| Formula | Space group | Case | Functional | Remark | Result |
|---|---|---|---|---|---|
| La3Bi7 | Cmmm | - | r2SCAN+rVV10 | - | width of hyperbolic range 0.00 eV; mean interband ε2 from 800 to 2500 nm 47 |
| Cr4GeC2S | P-6m2 | - | r2SCAN meta-GGA | - | field gradient Vzz (S) 3.87 ×10²¹ V/m²; field gradient's asymmetry (S) 0.00; quadrupole coupling size (S) 6.50 MHz; highest NQR line (S) 3.25 MHz |
| Co3PtN | Pm-3m | +2% biaxial strain in the (001) plane | SevenNet-0 (machine-learned potential) | - | lowest optical phonon at the zone centre (negative if imaginary) 89.78 cm⁻¹ |
| Al3SbTe3 | R3m | (02-21) surface plane | r2SCAN meta-GGA | may be polar | surface energy 0.4 J/m2 |
| TiV2Mo6 | C2/m | - | r2SCAN meta-GGA | - | nearest neighbours (V–Mo) 2.63 Å; nearest neighbours (Mo–Mo) 2.67 Å; nearest neighbours (Ti–Mo) 2.70 Å |
| RbTl2SbO4 | Cm | - | HSE06 hybrid DFT | - | theoretical least direct gap 3.32 eV; theoretical band gap with spin-orbit coupling 3.26 eV; theoretical least direct gap with spin-orbit coupling 3.26 eV |
| La2N | R-3m | - | r2SCAN+rVV10 | - | interband ε2 (0.5 eV) 40; interband ε2 (0.75 eV) 41; interband ε2 (1 eV) 32; interband ε2 (1.25 eV) 21; interband ε2 (1.5 eV) 15; interband ε2 (2 eV) 8.9 |
| Fe5Ni7 | C2/m | (31-2) surface plane, slab: large | r2SCAN meta-GGA | - | adsorption energy of H by r2SCAN -0.67 eV |